First-principles data

MACE-MPA-0+D3(BJ) (machine-learned potential) gives SnSi3O8 (C2) a unit cell volume of 363.2 Å³, a number of atoms in the cell of 24 and a volume per atom of 15.13 Å³.
DFT-r2SCAN gives Ba2ScOsO6 (Cmcm) a unit cell volume (40 atoms) of 548.0 Å³ and a volume per atom of 13.70 Å³.
HSEsol gives BaCdGa4O8 (Imm2) a unit cell volume of 373.2 Å³ and a number of atoms in the cell of 28.
DFT-r2SCAN predicts that Ba4Rh2AgAuN2 (I4/mmm) has a unit cell volume (20 atoms) of 502.8 Å³ and a volume per atom of 25.14 Å³.
PET-OMAD-S (machine-learned potential) predicts that InGa3N4 (P3m1) has a unit cell volume (8 atoms) of 99.08 Å³.
r2SCAN+rVV10 predicts that epsilon-indium monoselenide (P-6m2) has a unit cell volume (8 atoms) of 235.5 Å³.
DFT-r2SCAN predicts that Ca2PtO4 (Imma) has a unit cell volume of 394.0 Å³ and a number of formula units Z of 4.
DFT-r2SCAN predicts that Sr4As2O (I4mm) has a unit cell volume of 384.3 Å³ and a number of formula units Z of 2.
DFT-PBEsol gives AuGeTaO5 (C2/c) a unit cell volume (32 atoms) of 446.5 Å³ and a volume per atom of 13.95 Å³.
DFT-r2SCAN predicts that rock-salt magnesium oxide has a unit cell volume (Z = 4) of 73.79 Å³.
DFT-r2SCAN predicts that PbSn3S4 (Cmmm) has a unit cell volume (16 atoms) of 400.2 Å³ and a volume per atom of 25.01 Å³.
OFR2 gives KAl2NbO6 (R3) a unit cell volume (hexagonal axes, Z = 3) of 315.5 Å³.